First-principles data

intermetallic BaIrIn [P4/nmm, #129] was studied in DFT (PBE), where its volume of the conventional unit cell (Z = 2) equals 179.8 Å³ and its volume per atom equals 29.97 Å³. Within PET-OMat-S (machine-learned potential), RuIrNi [P3m1] is found to have a volume of the conventional unit cell of 39.72 Å³ and a number of formula units Z of 1. Within DFT (r2SCAN), NaLaMgWO6 [C2/m, #12] is found to have a volume of the conventional unit cell (Z = 4) of 480.4 Å³ and a volume per atom of 12.01 Å³. Sr3Zn3BiAs2H3 [R3, #146] was studied in DFT (r2SCAN), where its volume of the conventional unit cell (hexagonal axes, Z = 3) equals 716.3 Å³. InGa4Sb3P2 [Imm2, #44] was studied in DFT (r2SCAN), where its volume of the conventional unit cell equals 525.1 Å³, its number of formula units Z equals 2 and its volume per atom equals 26.25 Å³. Within r2SCAN+SOC, TaNb2W2Ti [Cmmm] is found to have a volume of the conventional unit cell of 204.8 Å³ and a number of formula units Z of 2. Within r2SCAN+rVV10, ThRu4Si6 [I-42m] is found to have a volume of the conventional unit cell of 358.4 Å³ and a number of formula units Z of 2. Within PET-OMat-S+D3(BJ) (machine-learned potential), InGaPAs [Cm, #8] is found to have a volume of the conventional unit cell of 387.1 Å³ and a number of formula units Z of 4. Within MS-B86bl, magnesium manganese selenide (MgMnSe2) [P4/mmm, #123] (remark: not the ground state) is found to have a volume of the conventional unit cell of 248.9 Å³ and a number of formula units Z of 3. strontium mercury hafnium oxide (SrHgHf2O6) [Cmcm, #63] was studied in DFT (r2SCAN), where its volume of the conventional unit cell (40 atoms) equals 528.8 Å³ and its volume per atom equals 13.22 Å³. Within MS-B86bl, manganese iron boride (MnFeB2) [Amm2, #38] is found to have a volume of the conventional unit cell (Z = 2) of 65.77 Å³. Sr3BiMn2Ti2O12 [Cc, #9] was studied in DFT (r2SCAN), where its volume of the conventional unit cell (Z = 4) equals 938.4 Å³. Within DFT (r2SCAN), Ti2V [Cmcm] is found to have a volume of the conventional unit cell (Z = 4) of 190.0 Å³ and a volume per atom of 15.84 Å³. Within DFT (PBEsol), Cu3AsS3Se [Amm2, #38] is found to have a volume of the conventional unit cell (32 atoms) of 593.5 Å³. Within DFT (PBEsol), MgSc3S [Cmcm] is found to have a volume of the conventional unit cell of 429.7 Å³ and a number of formula units Z of 4. Zn2SSe [P-4m2, #115] was studied in Stillinger-Weber (force field), where its volume of the conventional unit cell equals 85.95 Å³, its number of formula units Z equals 1 and its volume per atom equals 21.49 Å³. B4 MgSe was studied in DFT (PBEsol), where its volume of the conventional unit cell equals 104.6 Å³, its number of formula units Z equals 2 and its volume per atom equals 26.14 Å³. cadmium magnesium sulfide (CdMg3S4) [Pmm2, #25] was studied in SG4, where its volume of the conventional unit cell equals 183.7 Å³, its number of formula units Z equals 1 and its volume per atom equals 22.96 Å³. Within rVV10, ordered MoS0.5Te1.5 [C2/m, #12] is found to have a volume of the conventional unit cell of 594.0 Å³, a number of atoms in the cell of 24 and a volume per atom of 24.75 Å³. Within DFT (r2SCAN), BaCdSbH [P3m1, #156] is found to have a volume of the conventional unit cell (Z = 1) of 104.3 Å³. Within r2SCAN+rVV10, Al4PS3Cl3 [R-3m, #166] is found to have a volume of the conventional unit cell (hexagonal axes) of 1839 Å³ and a number of formula units Z of 6. Within DFT (r2SCAN), intermetallic TaNi9Ga2 [P4/mmm, #123] is found to have a volume of the conventional unit cell of 136.3 Å³ and a number of formula units Z of 1. Within DFT (r2SCAN), lanthanum gallium germanide (LaGaGe) [P2_13, #198] is found to have a volume of the conventional unit cell of 299.9 Å³ and a number of atoms in the cell of 12. calcium rhodium boride (Ca2Rh5B4) [Fmmm, #69] was studied in DFT (r2SCAN), where its volume of the conventional unit cell (Z = 4) equals 598.8 Å³ and its volume per atom equals 13.61 Å³. Within hybrid DFT (HSE06), PbCuSeF [P4/nmm] is found to have a volume of the conventional unit cell of 148.8 Å³ and a number of formula units Z of 2. In7P6Sb [R3m, #160] was studied in GFN1-xTB (tight binding), where its volume of the conventional unit cell (hexagonal axes) equals 1155 Å³ and its number of atoms in the cell equals 42. Zr2Nb2CoIrSi4 [C222] was studied in HSE12s (remark: doubtful), where its volume of the conventional unit cell equals 327.3 Å³ and its number of formula units Z equals 2. cubic GeTe [Fm-3m] was studied in revPBE+D3, where its volume of the conventional unit cell (8 atoms) equals 203.4 Å³ and its volume per atom equals 25.43 Å³. intermetallic ScAgZn4 [F-43m, #216] was studied in DFT (r2SCAN), where its volume of the conventional unit cell equals 380.2 Å³ and its number of formula units Z equals 4. Na2AgTaO4 [P2/c] was studied in DFT (r2SCAN), where its volume of the conventional unit cell equals 202.9 Å³ and its number of formula units Z equals 2. Within HSE06+D3, intermetallic RbBi [P2_12_12_1, #19] is found to have a volume of the conventional unit cell (Z = 8) of 657.8 Å³. Within MACE-MPA-0 (machine-learned potential), calcium ruthenium germanide (CaRu4Ge6) [I-42m, #121] is found to have a volume of the conventional unit cell (Z = 2) of 398.0 Å³.